compound	symmetry	case	functional	remark	result
trigonal BaHfN₂O₈	P3̄m1, no. 164	-	DD-RSH-CAM	-	strong optical absorption onset E_onset at 10 μm⁻¹ 8.275 eV; spectral reflectance at 589 nm 6.088 %; refractive index at 589 nm 1.655; Im(ñ) at 589 nm 0.000; refractive index at 193 nm 1.810; Im(ñ) at 193 nm 0.000
tetragonal MgBeSi₂As₄	I4̄, no. 82	-	r²SCAN	-	volume 21.2 Å³/atom
monoclinic Ga₃BN₃As	Cm, no. 8	at 9 GPa	v2-sregTM	-	N(E) within ~0.2 eV of E_F 0.104 states/eV per atom
rhombohedral Cs₄CaMg₃F₁₂	R3̄m, no. 166	at 600 K	r²SCAN	-	lattice contribution to the thermal conductivity 1.1 W/mK; lattice thermal conductivity without isotope scattering 1.1 W/mK; κ_L at 100 nm grain size 1.0 W/mK; lattice contribution to the thermal diffusivity 0.47 mm²/s; constant-volume heat capacity 2.39 MJ/(m³ K); anharmonic phonon line width in % of frequency (heat-capacity-weighted average) 8.0
Im-3m W(110) on P212121 Ag2GeO3(011)	-	-	r2SCAN+rVV10 with HSE06 band edges	this method failed a lab check: a barrier's change between two metals on one substrate	Schottky barrier height for electrons -0.05 eV; Schottky barrier height for holes 1.29 eV
monoclinic NbOI₂ (niobium oxide diiodide)	C2, no. 5	-	r2SCAN with spin–orbit coupling	The undoped crystal's own electrons and holes change the coefficient by 10 μV/K or more up to 10¹⁹ per cm³ at 900 K, and the second set's often at heavier doping and lower temperature too. Those values, of which some even have their sign reversed, hang on the gap, and on giving electrons and holes the same relaxation time. r2SCAN usually makes a gap too narrow. HSE06 gives these bands a gap of 1.61 eV	S (undoped, 600 K) -467 μV K⁻¹; S (undoped, 900 K) -366 μV K⁻¹
orthorhombic V₂MnB₂	Immm, no. 71	-	r²SCAN	-	G-modulus 188 GPa; Young modulus 439 GPa; Poisson coefficient 0.17; calculated density 6.20 g cm⁻³; modulus of hydrostatic compression 218 GPa; A_U 0.33
MgCd4O5	I-4	-	r2SCAN+D4	-	lowest ω_opt(Γ) (< 0 if imaginary) 79.19 cm^-1